formula; symmetry; functional; cell volume V [Å³]; number of formula units Z; volume per atom [Å³]
AlNi₂Pd; P4/mmm; SevenNet-0 (machine-learned potential); 49.83; 1; 12.46